Computed values

| compound | space group | theory | result |
|---|---|---|---|
| SrMnSi₂O₆ | Imm2 | r2SCAN+U | ρ 5.28 g/cm^3; energy relative to the most stable decomposition products 300 meV/atom |
| Ca₂CoFeO₆ | P2₁/c | r2SCAN+U | ρ 4.54 g/cm^3; energy relative to the most stable decomposition products 52 meV/atom |
| LiSi₈ | Amm2 | r²SCAN | ρ 2.32 g/cm^3; cohesive energy Ec 4.26 eV/atom; electronic density of states at the Fermi level N(EF) 0.293 per eV per atom |
| TiCuGe₂ | P4/nmm | r2SCAN+rVV10 | ρ 7.25 g/cm^3; cohesive energy Ec 4.66 eV/atom; electronic density of states at the Fermi level N(EF) 0.504 per eV per atom |